TiMo₅Al₂ (P-4m2) by DFT (r2SCAN) => density of electronic states g(E) within roughly 0.2 eV on either side of the Fermi level 0.517 states/eV per atom
MgVN₂ (P6₃/mmc), in the unit cell of MgMoN₂ by MS2 => density of electronic states g(E) within roughly 0.2 eV on either side of the Fermi level 0.149 states/eV per atom, electron spin polarization in an energy window around E_F -67.25 %, maximum local spin moment 0.932 μB
CuInGeO4 (I-4) by DFT (r2SCAN) => density of electronic states g(E) within roughly 0.2 eV on either side of the Fermi level 0.619 states/eV per atom
Mn5Si (Cmmm) by DFT-PBEsol => density of electronic states g(E) within roughly 0.2 eV on either side of the Fermi level 1.206 states/eV per atom, electron spin polarization in an energy window around E_F 41.60 %, maximum local spin moment 2.174 μB
Ti₄NbCo₅ (P4/mmm), at a pressure of 4 GPa by rMS-RPBEl (remark: doubtful) => density of electronic states g(E) within roughly 0.2 eV on either side of the Fermi level 0.734 states/eV per atom, maximum local spin moment 1.124 μB
Ni2CuSb, (110) film, about 10 Å thick, with Au for the outermost Cu by MS-PBEl => density of electronic states g(E) within roughly 0.2 eV on either side of the Fermi level 0.576 states/eV per atom
TaTi₂SiC₄ (P3m1), -2.4% uniaxial strain parallel to [0001] by DFT-PBEsol => density of electronic states g(E) within roughly 0.2 eV on either side of the Fermi level 0.266 states/eV per atom, energy difference ΔE with respect to the unstrained lattice 4.106 meV/atom, σ_uniaxial (tensile > 0) -4.227 GPa
ZrPd₅Zn (P4/mmm) by DFT (LDA) => density of electronic states g(E) within roughly 0.2 eV on either side of the Fermi level 0.532 states/eV per atom
Ta₃Ir₂In₃ (P-62m) by HISS => density of electronic states g(E) within roughly 0.2 eV on either side of the Fermi level 0.460 states/eV per atom
MgMo₂Au₃ (P4/mmm), in the unit cell of MgMo₂Rh₃ by MS-B86bl => density of electronic states g(E) within roughly 0.2 eV on either side of the Fermi level 0.667 states/eV per atom
Co₂NbSi₂ (I4/mmm), in the unit cell of Co₂HfSi₂ by vdW-DF3-opt2 => density of electronic states g(E) within roughly 0.2 eV on either side of the Fermi level 0.711 states/eV per atom
NaAu3MnTe4 (P-43m), on the lattice of NaAu3TiTe4 by DFT-PBEsol (remark: doubtful) => density of electronic states g(E) within roughly 0.2 eV on either side of the Fermi level 0.355 states/eV per atom
HfOsP (P-62m), in the unit cell of TiOsP by hybrid DFT (HSE06) => density of electronic states g(E) within roughly 0.2 eV on either side of the Fermi level 0.426 states/eV per atom
In₂NAs (R3m), in the unit cell of In₂NP by v2-sregTM => density of electronic states g(E) within roughly 0.2 eV on either side of the Fermi level 0.158 states/eV per atom, average Fermi velocity 3.636 10⁵ m/s
Co₆N (P-31m), alternating spin-up and spin-down (0001) planes by PBEsol+SOC => density of electronic states g(E) within roughly 0.2 eV on either side of the Fermi level 2.132 states/eV per atom, maximum local spin moment 0.689 μB, maximum absolute m_orb over all atomic sites 0.033 μB, ΔE vs. the FM-initialized calculation 117.4 meV per Co atom
Sc₃Zn₄Si₂ (P-62m) by DFT (r2SCAN) => density of electronic states g(E) within roughly 0.2 eV on either side of the Fermi level 0.343 states/eV per atom